First-principles data

zinc-blende GaSb in F-43m | PBE+D3 | volume of the conventional unit cell (8 atoms): 234.8 Å³
InGaS3 in I4/mcm | DFT (PBEsol) | volume of the conventional unit cell: 394.7 Å³ | number of formula units Z: 4
cubic Laves phase ScAl2 | PW91 | volume of the conventional unit cell: 438.7 Å³ | number of formula units Z: 8 | volume per atom: 18.28 Å³
Cr2MoVN4 in P3m1, #156 | HSEsol+SOC | volume of the conventional unit cell: 66.62 Å³ | number of formula units Z: 1 | volume per atom: 8.327 Å³
corundum-type In2O3 in R-3c | SevenNet-0 (machine-learned potential) | volume of the conventional unit cell (hexagonal axes, Z = 6): 398.6 Å³ | volume per atom: 13.29 Å³
CuZnCl3 in R-3c, #167 | r2SCAN+rVV10 | volume of the conventional unit cell (hexagonal axes): 572.7 Å³ | number of atoms in the cell: 30
Sc5TaN6 in C2/m, #12 | r2SCAN meta-GGA | volume of the conventional unit cell: 266.6 Å³ | number of atoms in the cell: 24 | volume per atom: 11.11 Å³
tetragonal WO3 in P4/ncc, #130 | CHGNet 0.3.0 (machine-learned potential) (remark: doubtful) | volume of the conventional unit cell: 231.5 Å³ | number of formula units Z: 4
Zr4Ag3AuZn4 in Imm2 | DFT (PBEsol) | volume of the conventional unit cell: 412.2 Å³ | number of formula units Z: 2
Sr3GaGe3 in C2/m, #12 | r2SCAN meta-GGA | volume of the conventional unit cell: 751.5 Å³ | number of atoms in the cell: 28
TaNbWC3 in P-62m | DFT (PBE) | volume of the conventional unit cell: 142.1 Å³ | number of formula units Z: 2
MnFeHfN3 in Pmm2 | r2SCAN meta-GGA | volume of the conventional unit cell (24 atoms): 267.6 Å³ | volume per atom: 11.15 Å³